DFT results

| formula | symmetry | method | remark | result |
|---|---|---|---|---|
| Ti<sub>8</sub>Ni | I4/mmm, No. 139 | DFT-r2SCAN | - | volume of the conventional unit cell (Z = 2) 290.8 Å³ |
| Ba<sub>2</sub>AgAuAs<sub>2</sub> | P-6m2, No. 187 | DFT-PBEsol | - | volume of the conventional unit cell (Z = 1) 159.6 Å³; volume per atom 26.60 Å³ |
| InAl2GaP4 | Pmm2 | DFT-PBEsol | - | volume of the unit cell 171.8 Å³; number of formula units Z 1; volume per atom 21.48 Å³ |
| HfTiSi<sub>2</sub>O<sub>8</sub> | C222, No. 21 | PET-MAD-S 1.6+D3(BJ) (machine-learned potential) | - | unit cell volume 253.2 Å³; number of formula units Z 2 |
| Y<sub>2</sub>OsAgC | P4/mmm, No. 123 | optB88-vdW | - | unit cell volume 97.18 Å³; number of formula units Z 1 |
| Ag<sub>2</sub>ScSbSe<sub>4</sub> | Cmme, No. 67 | DFT-r2SCAN | - | unit cell volume (32 atoms) 732.7 Å³ |
| NaIn4Br5 | Cmcm | r2SCAN+rVV10 | - | volume of the unit cell (Z = 4) 1234 Å³ |
| Cs<sub>3</sub>RbAs<sub>4</sub>H<sub>4</sub> | P1, No. 1 | DFT (LDA) | - | unit-cell volume 299.6 Å³; number of formula units Z 1; volume per atom 24.96 Å³ |
| L12 NiAu<sub>3</sub> | Pm-3m, No. 221 | HSE12s | - | volume of the unit cell 63.30 Å³; number of formula units Z 1 |
| Sn3MgS4 | Pm-3m | DFT-PBEsol | - | conventional cell volume (8 atoms) 179.1 Å³ |
| Cu<sub>7</sub>InAl<sub>6</sub>O<sub>14</sub> | P6<sub>3</sub>/m, No. 176 | DFT-r2SCAN | - | volume of the conventional unit cell 583.5 Å³; number of atoms in the cell 56; volume per atom 10.42 Å³ |
| Cu<sub>2</sub>CoSe<sub>3</sub> | P-3m1, No. 164 | r2SCAN+rVV10 | - | volume of the unit cell (6 atoms) 106.6 Å³; volume per atom 17.77 Å³ |
| CuSe | F-43m, No. 216 | DFT-PBEsol | - | cell volume V (Z = 4) 157.5 Å³; volume per atom 19.69 Å³ |
| V<sub>5</sub>Si | R-3m, No. 166 | DFT-HSE06 | - | conventional cell volume (hexagonal axes, Z = 3) 234.5 Å³; volume per atom 13.03 Å³ |
| Ta<sub>2</sub>MoHg | Fm-3m, No. 225 | DFT-PBEsol | - | volume of the conventional unit cell 280.1 Å³; number of formula units Z 4; volume per atom 17.50 Å³ |
| alpha-CsPbBr<sub>3</sub> | - | WC | - | volume of the unit cell 205.4 Å³; number of atoms in the cell 5 |
| Cs2CeI6 | Fm-3m | DFT-PBE | - | unit cell volume (36 atoms) 1828 Å³ |
| Ba<sub>3</sub>Zr<sub>2</sub>PbO<sub>9</sub> | P-3m1, No. 164 | DFT-r2SCAN | - | volume of the unit cell (Z = 1) 226.9 Å³ |
| Y<sub>7</sub>Sc<sub>4</sub>AlN<sub>12</sub> | Pm, No. 6 | r2SCANh | - | unit cell volume 316.3 Å³; number of formula units Z 1 |
| LaPd<sub>2</sub>Zn<sub>2</sub> | Fmmm, No. 69 | DFT-PBEsol | - | cell volume V (Z = 4) 377.5 Å³ |
| Ag3PS4 | Pmn21 | PET-MAD-S 1.6 (machine-learned potential) | - | volume of the unit cell 340.8 Å³; number of formula units Z 2 |
| MgV<sub>3</sub>I<sub>8</sub> | C2/m, No. 12 | r2SCAN+U+rVV10 | - | volume of the conventional unit cell 793.7 Å³; number of formula units Z 2 |
| CsYSTe | R3m, No. 160 | PET-MAD-S 1.6 (machine-learned potential) | - | unit cell volume (hexagonal axes) 406.6 Å³; number of atoms in the cell 12 |
| Cu2SiSe3 | P21/c | DFT-HSE06 | - | cell volume V 507.4 Å³; number of formula units Z 4 |
| CaSc<sub>2</sub>Pt<sub>3</sub> | P4/mmm, No. 123 | AM05 | - | cell volume 110.5 Å³; number of atoms in the cell 6 |
| WPtCu | P4/nmm, No. 129 | WC | - | conventional cell volume (Z = 2) 84.49 Å³ |
| BaMgO<sub>2</sub> | Cmcm, No. 63 | DFT-r2SCAN | - | unit-cell volume (Z = 4) 251.7 Å³ |
| Se | R-3, No. 148 | DFT-PBE | - | volume of the unit cell (hexagonal axes) 756.3 Å³; number of atoms in the cell 27; volume per atom 28.01 Å³ |
| BiOF | R-3m, No. 166 | DFT-r2SCAN | - | unit cell volume (hexagonal axes) 278.6 Å³; number of atoms in the cell 18 |
| Ba<sub>3</sub>Mg<sub>4</sub>O<sub>7</sub> | Immm, No. 71 | MACE-MPA-0 (machine-learned potential) | doubtful: it relaxed to a cell whose proportions differ from the given one's by over 8% | unit-cell volume (Z = 2) 531.6 Å³; volume per atom 18.99 Å³ |
| TiV<sub>2</sub>Pt<sub>9</sub> | P4/mmm, No. 123 | DFT-r2SCAN | - | unit cell volume (12 atoms) 179.0 Å³ |
| Zr<sub>3</sub>NiSi<sub>4</sub> | Pm, No. 6 | PET-OMat-S (machine-learned potential) | - | cell volume V (Z = 1) 133.0 Å³; volume per atom 16.62 Å³ |